Simulation summary

When iron at the gallium position (site 1 of 6) in InGa6P3As4 in #160 (1 of 18 replaced) is calculated with r²SCAN, the theoretical energy separation between the highest filled and lowest empty states is 0.198 eV.